Calculated properties

AM05 predicts that V₇Mo (space group P4/mmm) has an average volume per atom of 13 Å³/atom.
r²SCAN+rVV10 predicts that K₇Pt₄(CN)₁₆·6H₂O (space group P-1) has a number of electrons in occupied 3p states per K atom of 6.0, a band center ε_3p − EF of occupied K states of -12.22 eV, a number of electrons in occupied 5d states per Pt atom of 8.5, a band center ε_5d − EF of occupied Pt states of -4.32 eV, a number of electrons in occupied 2p states per C atom of 2.6 and a band center ε_2p − EF of occupied C states of -4.46 eV.